{"compound": "monoclinic La2S6TiV", "space_group": "P2_1/c, #14", "method": "r2SCAN meta-GGA", "cell volume V (Z = 2) [Å³]": 422.4, "volume per atom [Å³]": 21.12}
{"compound": "tetragonal O7S3Si2Tm4", "space_group": "I4_1/amd, #141", "method": "r2SCAN meta-GGA", "cell volume V [Å³]": 1778, "number of formula units Z": 8}
{"compound": "orthorhombic As3B2In2N", "space_group": "Amm2, #38", "method": "PET-OMat-S (machine-learned potential)", "cell volume V [Å³]": 294.0, "number of formula units Z": 2}
{"compound": "Hf4AgCu", "space_group": "P4/mmm", "method": "MS-B86bl", "cell volume V [Å³]": 115.7, "number of atoms in the cell": 6}
{"compound": "rhombohedral Be3NiRu3V", "space_group": "R-3m, #166", "method": "r2SCAN meta-GGA", "cell volume V (hexagonal axes) [Å³]": 264.7, "number of formula units Z": 3, "volume per atom [Å³]": 11.03}
{"compound": "L11 CoPt", "method": "SevenNet-0 (machine-learned potential)", "cell volume V (hexagonal axes, Z = 3) [Å³]": 82.30, "volume per atom [Å³]": 13.72}
{"compound": "orthorhombic Mo3Ti", "space_group": "Cmmm, #65", "method": "GGA-PBEsol", "cell volume V [Å³]": 122.9, "number of formula units Z": 2}
{"compound": "hexagonal GaTe", "space_group": "P63/mmc", "method": "PBE+D3", "cell volume V (8 atoms) [Å³]": 248.6, "volume per atom [Å³]": 31.07}